DFT results

Within r²SCAN+rVV10, monoclinic Al2 Br8 Cd1 (space group C2/m) is found to have a distance to the convex hull of 7 meV/atom, a cohesive energy of 3.07 eV/atom and a ρ_calc of 3.87 g/cm^3. The (001) surface of LaNiSb2 (space group P4/nmm) (ending in half a plane of Sb over La) was studied in r²SCAN, where its mean of the two principal surface stresses (tension positive) equals 0.3 N/m.